Simulation summary

* tetragonal La2CoGa4Sn2 [I4/mmm]: DFT-r2SCAN computed band gap 0.00 eV
* argutite (GeO2), vacancy–H defect pair (Vac_Ge–H_i): PBE0 (remark: the host may rearrange around v_Ge–H_i(+1); the host may rearrange around v_Ge–H_i(0); v_Ge–H_i can rearrange into a lower defect) transition level above valence band (+1/0) 1.47 eV
* monoclinic PbMgSn2SeS3 [Cm]: DFT (LDA) (remark: doubtful) electron effective mass 0.29 m_e
* orthorhombic La3AlSi2 [Pnma]: DFT-r2SCAN Neel temperature 98 K, mean field temperature 223 K, Curie Weiss temperature 196 K, magnon bandwidth 353 meV